Computed values

Formula	Space group	System	Theory	Remark	Result
AlPdZr2	P4/mmm, No. 123	Ta-for-Zr substitution, 1-in-16 replacement	PET-MAD-S 1.6 (machine-learned potential)	-	substitution energy 0.8 eV
amorphous O0.6364La0.1818Hf0.1818	-	N-for-O substitution	HSE06	this method missed its lab check; a learned potential made the glass	standard deviation over sites of the vertical level above valence band (charge 0 to +1) 0.29 eV; standard deviation over sites of the vertical level above valence band (charge 0 to -1) 0.42 eV; standard deviation over sites of the vertical level above valence band (charge -1 to 0) 0.38 eV